At the r²SCAN+U shifted to the HSE06 gap level, ZnNiTcO4 (P1, No. 1) shows a long-wavelength index of refraction of 2.36, an electronic contribution to the dielectric constant of 5.59, a n(589 nm) of 2.50, a Δn (long-wavelength limit) of 0.316, an optical anisotropy Δn (589 nm) of 0.399 and an Abbe's number of 11.
According to r²SCAN shifted to the HSE06 gap, Ra2GdSbO6 (Fm-3m, No. 225) has a long-wavelength index of refraction of 1.97, an electronic contribution to the dielectric constant of 3.89, a n(589 nm) of 2.00, an Abbe's number of 44, an absorption threshold for vertical transitions at α = 1 μm⁻¹ of 5.46 eV and a computed optical absorption onset relative to Eg of 0.21 eV.
At the r²SCAN shifted to the HSE06 gap level, CaBi6O4(AsO4)4 (P-1, No. 2) shows a long-wavelength index of refraction of 2.07, an electronic contribution to the dielectric constant of 4.27, a n(589 nm) of 2.12, a Δn (long-wavelength limit) of 0.039, an optical anisotropy Δn (589 nm) of 0.045 and an Abbe's number of 28.
According to r²SCAN shifted to the HSE06 gap, Sr3Ge2O7 (I4/mmm, No. 139) has a long-wavelength index of refraction of 1.92, an electronic contribution to the dielectric constant of 3.67, a n(589 nm) of 1.95, a Δn (long-wavelength limit) of 0.011, an optical anisotropy Δn (589 nm) of 0.012 and an Abbe's number of 36.
At the r²SCAN+U shifted to the HSE06 gap level, SrCa7Mn7TiO24 (R3m, No. 160) shows a long-wavelength index of refraction of 2.49, an electronic contribution to the dielectric constant of 6.22, a n(589 nm) of 2.75, a Δn (long-wavelength limit) of 0.001, an optical anisotropy Δn (589 nm) of 0.002 and an absorption threshold for vertical transitions at α = 1 μm⁻¹ of 2.58 eV.
According to r²SCAN+rVV10 shifted to the HSE06 gap, Cs2RhBr2F4 (I4/mmm, No. 139) has a long-wavelength index of refraction of 1.89, an electronic contribution to the dielectric constant of 3.58, a n(589 nm) of 1.98, a Δn (long-wavelength limit) of 0.446, an optical anisotropy Δn (589 nm) of 0.613 and an absorption threshold for vertical transitions at α = 1 μm⁻¹ of 3.37 eV.
At the r²SCAN shifted to the HSE06 gap level, CsZnRhF6 (Imma, No. 74) shows a long-wavelength index of refraction of 1.62, an electronic contribution to the dielectric constant of 2.61, a n(589 nm) of 1.64, a Δn (long-wavelength limit) of 0.046, an optical anisotropy Δn (589 nm) of 0.066 and an Abbe's number of 30.
At the r²SCAN+U shifted to the HSE06 gap level, Ac2ScMoO6 (P21/c) shows a long-wavelength index of refraction of 2.21, an electronic contribution to the dielectric constant of 4.90, a n(589 nm) of 2.29, a Δn (long-wavelength limit) of 0.011, an optical anisotropy Δn (589 nm) of 0.009 and an Abbe's number of 21.
According to r²SCAN+rVV10 shifted to the HSE06 gap, Cs2CeBr2Cl4 (I4/mmm, No. 139) has a long-wavelength index of refraction of 1.82, an electronic contribution to the dielectric constant of 3.32, a n(589 nm) of 1.89, a Δn (long-wavelength limit) of 0.055, an optical anisotropy Δn (589 nm) of 0.083 and an Abbe's number of 13.
According to r²SCAN+rVV10 shifted to the HSE06 gap, C4H7N2O3PZn (P212121) has a long-wavelength index of refraction of 1.66, an electronic contribution to the dielectric constant of 2.75, a n(589 nm) of 1.68, a Δn (long-wavelength limit) of 0.118, an optical anisotropy Δn (589 nm) of 0.127 and an Abbe's number of 44.
According to r²SCAN shifted to the HSE06 gap, K2AsOF5 (I4mm) has a long-wavelength index of refraction of 1.45, an electronic contribution to the dielectric constant of 2.11, a n(589 nm) of 1.46, a Δn (long-wavelength limit) of 0.029, an optical anisotropy Δn (589 nm) of 0.030 and an Abbe's number of 80.
According to r²SCAN shifted to the HSE06 gap, LiBaHoS3 (Cmcm, No. 63) has a long-wavelength index of refraction of 2.25, an electronic contribution to the dielectric constant of 5.07, a n(589 nm) of 2.35, a Δn (long-wavelength limit) of 0.054, an optical anisotropy Δn (589 nm) of 0.070 and an Abbe's number of 16.